Computed values

At the SOGGA level, a neutral Sn-site vacancy (site 1 of 2) in TiSn2Pt2Se10 [P3m1, No. 156] (45-atom cell) (remark: doubtful) shows a total magnetization of the cell of 0.180 Bohr magnetons and a largest local spin magnetic moment μ_spin of 0.032 Bohr magnetons. According to DFT-LDA, Sr3Bi2S6 [R-3m, No. 166] has a hole effective mass (harmonic mean over directions) of 2.596 mₑ. According to r²SCAN+rVV10, a random solid solution of BN1−xPx (x = 0.054) [P63/mmc, No. 194] (remark: The cell didn't keep the structure that is given, since its atoms moved up to 1.3 Å from their sites, the atoms of one kind of site moved 0.44 Å together and it was strained by 11%, so its values are those of a distorted form) has a ⟨B–N⟩ bond length of 1.45 Å and a ⟨B–P⟩ bond length of 1.85 Å. According to r²SCAN+rVV10, Na3Sn4Cl12 [Im-3, No. 204] has a calculated bandgap of 0.00 eV. According to r2SCAN meta-GGA, K3Ra2AmO6 [C2/m, No. 12] has a V_zz at the Ra nucleus of 43.5 ×10²¹ V/m² and an EFG asymmetry parameter η at the Ra site of 0.21. At the r²SCAN+U level, CuMg5Ni2O8 [P4/mmm, No. 123] shows a magnetic moment of 0.00 μB per atom. According to DFT (PBEsol), Rb3SeO4H [P-43m, No. 215] has a lowest optical phonon frequency at Γ (imaginary shown as negative) of 43.55 cm⁻¹, a mean electronic dielectric constant ε_∞ of 2.611, a static refractive index n(0) averaged over directions of 1.616 and an optical anisotropy Δn (n_e − n_o) of 0.000. According to r²SCAN, of the electrons alone, at long wavelengths, V7SbO20 [P1, No. 1] has a double refraction of 0.323 and an index of refraction of 2.383. According to HSE06 with spin–orbit coupling, free carriers (electrons) in SrCaO2 [P4/mmm, No. 123] has a 900 K Seebeck coefficient when doped to 1e+18 carriers per cubic centimeter of -664 μV K⁻¹, a 900 K Seebeck coefficient when doped to 1e+19 carriers per cubic centimeter of -466 μV K⁻¹, a 900 K Seebeck coefficient when doped to 1e+20 carriers per cubic centimeter of -272 μV K⁻¹ and a 900 K Seebeck coefficient when doped to 1e+21 carriers per cubic centimeter of -105 μV K⁻¹. According to r²SCAN+rVV10, the (110) surface of Ir2PtNiAl4 [P4mm] (8.3 Å film) (remark: doubtful) has an electronic density of states near the Fermi level (within about 0.2 eV) of 0.397 states/eV per atom. At the r2SCAN meta-GGA level, Mn2CoRh9 [P4/mmm, No. 123] shows a d(log moment)/d(log volume) of 0.89 and a bulk modulus under hydrostatic loading of 226 GPa. At the DFT-LDA level, Ta2SiGe [Pmmm, No. 47] shows an electronic density of states near the Fermi level (within about 0.2 eV) of 0.432 states/eV per atom and an avg. Fermi velocity v_F of 7.931 10⁵ m/s.